DFT (r2SCAN) predicts that monoclinic SnSiC$_{2}$ in Cm has a unit-cell volume of 309.4 Å³ and a number of formula units Z of 6. r²SCAN+rVV10 predicts that monoclinic Cu$_{2}$SiSe$_{3}$ in Cc has a unit-cell volume of 489.8 Å³ and a number of formula units Z of 4. DFT-PBEsol predicts that Y3InS6 in Cmc21 has a unit-cell volume (40 atoms) of 910.2 Å³. hybrid DFT (HSE06) predicts that orthorhombic Sn$_{3}$TeO$_{4}$Br$_{2}$ in Amm2 has a unit-cell volume of 399.3 Å³, a number of formula units Z of 2 and a volume per atom of 19.96 Å³. HSEsol gives orthorhombic Ag$_{2}$In$_{2}$GaSn$_{3}$ in C222 (remark: doubtful: it relaxed to a cell whose proportions differ from the given one's by over 8%) a unit-cell volume (Z = 2) of 361.0 Å³. hybrid DFT (HSE06) predicts that tetragonal Ba$_{2}$AlTaO$_{6}$ in P4/mmm has a unit-cell volume (Z = 1) of 127.8 Å³. DFT-PBE gives orthorhombic CdZnSe$_{2}$ in Pmn2$_{1}$ a unit-cell volume of 212.9 Å³ and a number of formula units Z of 2. DFT (LDA) gives trigonal InCuS$_{2}$ in P3m1 a unit-cell volume of 73.26 Å³, a number of formula units Z of 1 and a volume per atom of 18.31 Å³.